Computed values

When a (110)-oriented surface of Heusler Co₂TaSn is calculated with RPBE, the adsorption energy of O by RPBE is -1.19 eV.